First-principles data

Compound; Symmetry; Functional; Result
Ca-Au-In-Ga compound Ca2Au2In3Ga; Cm, No. 8; r2SCAN; "colour parameter L* 80; a* 1; b* -5; C* 5"
cesium thallium fluoride (Cs4TlF5); I4, No. 79; r2SCAN; "effective mass of holes in the a–b plane 24 m_e; m*_h,∥c 1.2 m_e"